First-principles data

Formula  Space group  Case  Theory  Remark  Result
La6P3TeS2  C2/m, monoclinic  -  r2SCAN+rVV10  -  resistivity times mean free path along worst axis 26.1 ×10⁻¹⁶ Ω m²
Pt8Al2Si  C2/m, monoclinic  -  r2SCAN  -  volume 15.2 Å³/atom
θ-TaN  P-6m2  Mo substituting for Ta, 1 in 18  optB88-vdW  -  density of states within about 0.4 eV of the Fermi level 0.088 states/eV per atom
NaSeAsS  Cc  Mg substituting for Na, 1 in 8  LDA  -  calculated gap between filled and empty levels 0.000 eV
Cu2HgSiTe3Se  Cm, monoclinic  (001) face  r2SCAN  may be polar  surface energy 0.69 J/m2
Ca2Ni4InSn3  P-4m2, tetragonal  -  r2SCAN  -  electrons per atom (filled shells, Ni 3d) 9.0; band centre from the Fermi level (filled shells, Ni 3d) -1.69 eV; electrons per atom (filled shells, In 5s) 1.3; band centre from the Fermi level (filled shells, In 5s) -5.84 eV; electrons per atom (filled shells, In 5p) 2.4; band centre from the Fermi level (filled shells, In 5p) -3.13 eV
MgRhZn2  I4/mmm, tetragonal  -  r2SCAN  -  interband ε2 (0.5 eV) 20; interband ε2 (0.75 eV) 23; interband ε2 (1 eV) 22; interband ε2 (1.25 eV) 15; interband ε2 (1.5 eV) 15; interband ε2 (2 eV) 11
K2Li2Cd2Se3S  C2, monoclinic  -  PBEsol  -  lowest optical phonon at the zone centre (negative if imaginary) 48.09 cm⁻¹; mean electronic relative permittivity 5.199; long-wavelength refractive index (mean over directions) 2.280